{"compound": "CsLa(SeO3)2", "space_group": "C2/c", "method": "DFT-r2SCAN", "zz component of the Cs electric-field-gradient tensor in its principal axis system [×10²¹ V/m²]": -8.94, "(Vxx − Vyy)/Vzz at the Cs site": 0.25, "Cs quadrupolar coupling magnitude [MHz]": 0.741, "highest Cs NQR frequency [MHz]": 0.158, "zz component of the La electric-field-gradient tensor in its principal axis system [×10²¹ V/m²]": -8.56, "(Vxx − Vyy)/Vzz at the La site": 0.87}
{"compound": "Sc-Mg-Ga compound ScMgGa", "space_group": "P63/mmc", "method": "DFT-r2SCAN", "zz component of the Sc electric-field-gradient tensor in its principal axis system [×10²¹ V/m²]": -3.49, "(Vxx − Vyy)/Vzz at the Sc site": 0.00, "Sc quadrupolar coupling magnitude [MHz]": 18.6, "highest Sc NQR frequency [MHz]": 3.98, "zz component of the Mg electric-field-gradient tensor in its principal axis system [×10²¹ V/m²]": 1.76, "(Vxx − Vyy)/Vzz at the Mg site": 0.00}